Simulation summary

KBiS [P-3m1, No. 164] was studied in HSE06 with spin-orbit coupling, where its difference between the direct and fundamental band gaps (HSE06+SOC) equals 0.51 eV, its HSE06 energy gap without minus with spin-orbit interaction equals -0.66 eV and its HSE06 gap w/o SOC equals 0.00 eV.